{"formula": "HgZr(AsO4)2", "sg": "C2/m", "xc": "DFT-r2SCAN", "magnitude of the As quadrupole coupling constant [MHz]": 13.6, "highest-frequency As NQR line [MHz]": 6.99}
{"formula": "Na₃MoO₄Cl", "sg": "P4/nmm", "xc": "DFT-r2SCAN", "magnitude of the O quadrupole coupling constant [MHz]": 1.07, "highest-frequency O NQR line [MHz]": 0.299, "EFG V_zz (Cl) [×10²¹ V/m²]": -1.90, "(V_xx − V_yy)/V_zz at the Cl site": 0.00, "magnitude of the Cl quadrupole coupling constant [MHz]": 3.74, "highest-frequency Cl NQR line [MHz]": 1.87}
{"formula": "CaMoSbO₆", "sg": "C2/c", "xc": "r2SCAN+U", "magnitude of the Mo quadrupole coupling constant [MHz]": 4.08, "highest-frequency Mo NQR line [MHz]": 1.19, "EFG V_zz (Sb) [×10²¹ V/m²]": -12.9, "(V_xx − V_yy)/V_zz at the Sb site": 0.45, "magnitude of the Sb quadrupole coupling constant [MHz]": 170, "highest-frequency Sb NQR line [MHz]": 49.1}
{"formula": "EuIn₂P₂", "sg": "P6₃/mmc", "xc": "r2SCAN+rVV10", "magnitude of the In quadrupole coupling constant [MHz]": 190, "highest-frequency In NQR line [MHz]": 31.7, "EFG V_zz (P) [×10²¹ V/m²]": -2.89, "(V_xx − V_yy)/V_zz at the P site": 0.00}
{"formula": "PbSnCl₆", "sg": "R3̄", "xc": "r2SCAN+rVV10", "magnitude of the Cl quadrupole coupling constant [MHz]": 35.3, "highest-frequency Cl NQR line [MHz]": 18.0}
{"formula": "MnNiAu", "sg": "Cmcm", "xc": "DFT-r2SCAN", "magnitude of the Ni quadrupole coupling constant [MHz]": 5.61, "highest-frequency Ni NQR line [MHz]": 2.81}
{"formula": "CsSbTeO₆", "sg": "Imma", "xc": "DFT-r2SCAN", "magnitude of the Sb quadrupole coupling constant [MHz]": 119, "highest-frequency Sb NQR line [MHz]": 34.9, "EFG V_zz (Te) [×10²¹ V/m²]": 9.63, "(V_xx − V_yy)/V_zz at the Te site": 0.65}
{"formula": "Eu₂MgVO₆", "sg": "C2/m", "xc": "DFT-r2SCAN", "magnitude of the V quadrupole coupling constant [MHz]": 1.19, "highest-frequency V NQR line [MHz]": 0.235}
{"formula": "CuAl₂Se₃S", "sg": "P1", "xc": "DFT-r2SCAN", "magnitude of the S quadrupole coupling constant [MHz]": 11.0, "highest-frequency S NQR line [MHz]": 5.66}
{"formula": "Cu₂AuGa", "sg": "Pmmn", "xc": "DFT-r2SCAN", "magnitude of the Ga quadrupole coupling constant [MHz]": 9.95, "highest-frequency Ga NQR line [MHz]": 5.66}
{"formula": "Ir₂PdZn₄", "sg": "I4/mmm", "xc": "DFT-r2SCAN", "magnitude of the Zn quadrupole coupling constant [MHz]": 26.5, "highest-frequency Zn NQR line [MHz]": 7.65}
{"formula": "La2Ir5Ga4", "sg": "Fmmm", "xc": "DFT-r2SCAN", "magnitude of the Ga quadrupole coupling constant [MHz]": 44.3, "highest-frequency Ga NQR line [MHz]": 23.6}
{"formula": "NaCuThTe₃", "sg": "Cmcm", "xc": "r2SCAN+rVV10", "magnitude of the Cu quadrupole coupling constant [MHz]": 1.12, "highest-frequency Cu NQR line [MHz]": 0.581, "EFG V_zz (Th) [×10²¹ V/m²]": 4.84, "(V_xx − V_yy)/V_zz at the Th site": 0.82, "magnitude of the Th quadrupole coupling constant [MHz]": 364, "highest-frequency Th NQR line [MHz]": 99.1}
{"formula": "NaAsI₄", "sg": "C2/c", "xc": "r2SCAN+rVV10", "magnitude of the As quadrupole coupling constant [MHz]": 48.6, "highest-frequency As NQR line [MHz]": 25.7}
{"formula": "Y2TeS2", "sg": "Immm", "xc": "r2SCAN+rVV10", "magnitude of the S quadrupole coupling constant [MHz]": 0.421, "highest-frequency S NQR line [MHz]": 0.221}
{"formula": "Cs₂LiMnS₄", "sg": "Fddd", "xc": "r2SCAN+rVV10", "magnitude of the Li quadrupole coupling constant [MHz]": 0.049, "highest-frequency Li NQR line [MHz]": 0.025, "EFG V_zz (Mn) [×10²¹ V/m²]": -0.69, "(V_xx − V_yy)/V_zz at the Mn site": 0.28, "magnitude of the Mn quadrupole coupling constant [MHz]": 5.54, "highest-frequency Mn NQR line [MHz]": 1.64}
{"formula": "LaNiGeSi2", "sg": "I4mm", "xc": "DFT-r2SCAN", "magnitude of the Ni quadrupole coupling constant [MHz]": 2.37, "highest-frequency Ni NQR line [MHz]": 1.19, "EFG V_zz (Ge) [×10²¹ V/m²]": -2.47, "(V_xx − V_yy)/V_zz at the Ge site": 0.00, "magnitude of the Ge quadrupole coupling constant [MHz]": 11.7, "highest-frequency Ge NQR line [MHz]": 1.95}
{"formula": "SrLa₂Se₃", "sg": "Immm", "xc": "r2SCAN+rVV10", "magnitude of the La quadrupole coupling constant [MHz]": 3.74, "highest-frequency La NQR line [MHz]": 0.746}
{"formula": "CrCoNi", "sg": "Imm2", "xc": "DFT-r2SCAN", "magnitude of the Co quadrupole coupling constant [MHz]": 47.8, "highest-frequency Co NQR line [MHz]": 9.64, "EFG V_zz (Ni) [×10²¹ V/m²]": -1.46, "(V_xx − V_yy)/V_zz at the Ni site": 0.12, "magnitude of the Ni quadrupole coupling constant [MHz]": 5.71, "highest-frequency Ni NQR line [MHz]": 2.86}
{"formula": "BaBeCl₄", "sg": "P2₁/m", "xc": "r2SCAN+rVV10", "magnitude of the Be quadrupole coupling constant [MHz]": 0.062, "highest-frequency Be NQR line [MHz]": 0.033}
{"formula": "Rb₂Zr(IO₃)₆", "sg": "R3̄", "xc": "DFT-r2SCAN", "magnitude of the Zr quadrupole coupling constant [MHz]": 2.15, "highest-frequency Zr NQR line [MHz]": 0.646, "EFG V_zz (I) [×10²¹ V/m²]": -57.6, "(V_xx − V_yy)/V_zz at the I site": 0.39, "magnitude of the I quadrupole coupling constant [MHz]": 959, "highest-frequency I NQR line [MHz]": 280}
{"formula": "CuAsTe", "sg": "C2/m", "xc": "DFT-r2SCAN", "magnitude of the As quadrupole coupling constant [MHz]": 77.9, "highest-frequency As NQR line [MHz]": 39.1, "EFG V_zz (Te) [×10²¹ V/m²]": 52.2, "(V_xx − V_yy)/V_zz at the Te site": 0.07}
{"formula": "ZnBeS₂", "sg": "R3m", "xc": "DFT-r2SCAN", "magnitude of the Be quadrupole coupling constant [MHz]": 0.108, "highest-frequency Be NQR line [MHz]": 0.054}
{"formula": "Ru₂CuZn", "sg": "P4mm", "xc": "DFT-r2SCAN", "magnitude of the Zn quadrupole coupling constant [MHz]": 1.34, "highest-frequency Zn NQR line [MHz]": 0.403}
{"formula": "RbGd(SO₄)₂·H₂O", "sg": "P2₁/c", "xc": "DFT-r2SCAN", "magnitude of the Gd quadrupole coupling constant [MHz]": 124, "highest-frequency Gd NQR line [MHz]": 69.5}
{"formula": "La₂RuRh₄B₄", "sg": "Fmmm", "xc": "DFT-r2SCAN", "magnitude of the Ru quadrupole coupling constant [MHz]": 86.8, "highest-frequency Ru NQR line [MHz]": 23.1, "EFG V_zz (B) [×10²¹ V/m²]": 0.65, "(V_xx − V_yy)/V_zz at the B site": 0.95, "magnitude of the B quadrupole coupling constant [MHz]": 0.635, "highest-frequency B NQR line [MHz]": 0.363}
{"formula": "Ga2SbAs", "sg": "I-42d", "xc": "r2SCAN+rVV10", "magnitude of the Sb quadrupole coupling constant [MHz]": 10.5, "highest-frequency Sb NQR line [MHz]": 3.15, "EFG V_zz (As) [×10²¹ V/m²]": 0.97, "(V_xx − V_yy)/V_zz at the As site": 0.00, "magnitude of the As quadrupole coupling constant [MHz]": 7.30, "highest-frequency As NQR line [MHz]": 3.65}
{"formula": "Sc3Ni4Ge2Si2", "sg": "Immm", "xc": "DFT-r2SCAN", "magnitude of the Ge quadrupole coupling constant [MHz]": 45.1, "highest-frequency Ge NQR line [MHz]": 7.50, "EFG V_zz (Si) [×10²¹ V/m²]": 2.27, "(V_xx − V_yy)/V_zz at the Si site": 0.92}
{"formula": "ScNb₂Pd₉", "sg": "I4/mmm", "xc": "DFT-r2SCAN", "magnitude of the Nb quadrupole coupling constant [MHz]": 33.5, "highest-frequency Nb NQR line [MHz]": 5.58}
{"formula": "Mg₂NiSbO₆", "sg": "P2₁/m", "xc": "r2SCAN+U", "magnitude of the Sb quadrupole coupling constant [MHz]": 186, "highest-frequency Sb NQR line [MHz]": 54.0}
{"formula": "BaMg₄Zn₉", "sg": "I4/mcm", "xc": "DFT-r2SCAN", "magnitude of the Mg quadrupole coupling constant [MHz]": 3.49, "highest-frequency Mg NQR line [MHz]": 1.04}
{"formula": "MnNi2Pt", "sg": "P4/mmm", "xc": "DFT-r2SCAN", "magnitude of the Ni quadrupole coupling constant [MHz]": 7.72, "highest-frequency Ni NQR line [MHz]": 3.96}